Computed values

With GW (G₀W₀@PBE), we obtain for cubic BAs (space group F-43m) (-2.25% uniaxial strain along [110]) a calculated band gap of 1.51 eV. In the lab, unstrained BAs (cubic, F-43m) shows a band gap of 1.81 eV. Calculations on HfCo2Si2 (hafnium cobalt silicide) (space group No. 139) (kelvin: 600) with PBEsol+DMFT at 600 K, paramagnetic yield a DMFT spectral gap in the paramagnetic state of 0.0 eV, a correlation-induced mass enhancement calculated with DMFT of 1.2, a linear specific-heat coefficient γ (DMFT, per f.u.) of 8.6 mJ/(mol K²), a maximum single-axis long-lived local moment of the paramagnetic phase from DMFT of 0.1 Bohr magnetons and a maximum DMFT instantaneous local moment √⟨m_z²⟩ of 1.29 Bohr magnetons. With hybrid DFT (HSE06), we obtain for Ba3ZrTi2O9 (barium zirconium titanium oxide) (space group No. 164) a calculated E_g^dir of 3.79 eV. With a learned potential, on a structure that the potential relaxed and DFT didn't, we obtain for BeBS2 (space group No. 12) a MLIP-relaxed volume (no DFT relaxation) of 13.74 Å³ per atom, an energy of formation ΔE_f from a machine-learned interatomic potential at the geometry optimized with that potential rather than DFT of -0.768 eV per atom and a MLIP energy above competing phases (MLIP-relaxed structure, no DFT relaxation) of 157 meV atom⁻¹.